Simulation summary

According to PET-OMAD-S (machine-learned potential), ScPd2Cu (P4/mmm) has a lowest optical-branch frequency at the BZ center (negative for an imaginary mode) of 137.8 1/cm, an isotropically averaged linear thermal expansion coefficient (TEC) at 300 K of 12.87 ×10⁻⁶ K⁻¹, an overall Grueneisen parameter (T = 300 K) of 2.066, a CP(T = 300 K) of 96.88 J/(mol K) and a 298.15 K entropy of 133.96 J/(mol K).
According to r²SCAN, trigonal Sr3S2Se (P-3m1) has a lowest optical-branch frequency at the BZ center (negative for an imaginary mode) of 84.18 1/cm, an isotropically averaged linear thermal expansion coefficient (TEC) at 300 K of 13.20 ×10⁻⁶ K⁻¹, a CTE perpendicular to c at 300 K of 13.23 ×10⁻⁶ K⁻¹, a linear thermal expansion coefficient parallel to the c axis at 300 K of 13.13 ×10⁻⁶ K⁻¹, an overall Grueneisen parameter (T = 300 K) of 1.425 and a CP(T = 300 K) of 145.50 J/(mol K).